Computed values

At the r²SCAN level, lutetium pyrogermanate in #92 shows a volume of the conventional unit cell (Z = 4) of 553.5 Å³.
At the r2SCAN+rVV10 level, Zn4SCl6 in F-43m shows a volume of the conventional unit cell of 1171 Å³ and a number of atoms in the cell of 44.
At the r²SCAN level, MgHg3S2Te2 in R3m shows a volume of the conventional unit cell (hexagonal axes) of 723.7 Å³, a number of atoms in the cell of 24 and a volume per atom of 30.16 Å³.
According to GGA-PBEsol, Hf2N2O in Cmc21 (remark: doubtful) has a volume of the conventional unit cell (Z = 4) of 394.0 Å³.
At the r²SCAN level, ordered Ca0.5Sr0.5HfO3 in #123 shows a volume of the conventional unit cell of 136.5 Å³ and a number of atoms in the cell of 10.
At the SevenNet-0 (machine-learned potential) level, Ag2HgSnS3Se in P1 shows a volume of the conventional unit cell (Z = 1) of 211.9 Å³ and a volume per atom of 26.49 Å³.
According to HISS, Co3 Ge4 Hf1 Pd3 in #6 has a volume of the conventional unit cell (Z = 1) of 154.3 Å³.
According to r2SCAN+rVV10, TaNbWC3 in Fmm2 has a volume of the conventional unit cell (Z = 4) of 260.3 Å³ and a volume per atom of 10.85 Å³.